Calculations on Ba2GeVS6 (P-3m1) with WC (remark: another spin order may be lower) yield a total spin moment of 1.01 μB/formula unit.

Calculations on BaV2Sb2 (#11) with DFT-r2SCAN (remark: the magnetic order is undecided) yield a total spin moment per formula unit of 0.77 μB.

With HSEsol, we obtain for KNa2Ba2H5Br2 (#139) a M_tot of 0.00 μB per formula unit.

Calculations on BaVI4 (#10) with rev-vdW-DF2 (remark: another spin order may be lower) yield a total spin moment of 3.0 μB/formula unit.

With DFT-PBE, we obtain for ZrVF6 (#225) (remark: other calculations of this phase find no net moment) a total spin moment per formula unit of 3.00 μB.

Calculations on Fe2ScS4 (#12) with DFT-PBE yield a magnetic moment of 0.00 μB per formula unit.

Calculations on FePd3Al4 (#123) with DFT-r2SCAN yield a magnetic moment of 0.00 μB per formula unit.

With DFT-r2SCAN, we obtain for VFePt3 (C2/c) a total magnetization per formula unit of 2.33 μ_B.

With DFT-r2SCAN, we obtain for Y2IrO6 (#14) a magnetic moment per formula unit of 0.00 μB.

Calculations on Tl3NbO4 (#44) with r2SCANh yield a magnetic moment of 0.00 μB/formula unit.

Calculations on Ba4NiPtAu2 (#25) with DFT-r2SCAN yield a total spin moment per formula unit of 0.00 μB.

With r2SCAN+U, we obtain for Na2MgMnF6 (Pna21) a total spin moment per formula unit of 0.00 μB.

Calculations on PbAlB2O5F (#8) with DFT-r2SCAN yield a magnetic moment of 0.00 μB per formula unit.

With DFT-r2SCAN, we obtain for CdAl4P4Se (R3m) a net magnetic moment of 0.00 μB/formula unit.

Calculations on Cu2HgRuSe4 (P21/m) with r2SCAN+rVV10 (remark: the magnetic order is undecided) yield a total magnetic moment per formula unit of 0.00 μB.

With DFT-r2SCAN, we obtain for ThMnSi2 (#63) a M_tot of 0.00 μB per formula unit.

Calculations on Ba6GeO2 (#12) with r2SCAN+rVV10 yield a total spin moment of 0.03 μB/formula unit.

With r2SCAN+rVV10, we obtain for Ta5MoTe4 (#65) a net magnetic moment of 0.00 μB/formula unit.

Calculations on HgPdS2 (P21/c) with r2SCAN+rVV10 yield a magnetic moment of 0.00 μB/formula unit.

Calculations on Cs2InGaF6 (#225) with r2SCAN+rVV10 yield a magnetic moment per formula unit of 0.00 μB.

With DFT-r2SCAN, we obtain for Rb3Ag2CaF9 (#164) a net magnetic moment of 0.00 μB/formula unit.

With r2SCAN+U+rVV10, we obtain for CuNiCr2O8 (P-1) a total magnetic moment of 0.00 μB per formula unit.

Calculations on SiP2S (Pmmn) with rev-vdW-DF2 yield a magnetic moment per formula unit of 0.00 μB.

With DFT-PBEsol, we obtain for EuAg (#62) a total magnetic moment of 7.19 μB per formula unit.